Q: What does GGA-PBEsol give for Zr2PtSi2 (space group Immm, orthorhombic)?
A: The unit-cell volume (10 atoms) is 166.1 Å³ and the volume per atom is 16.61 Å³.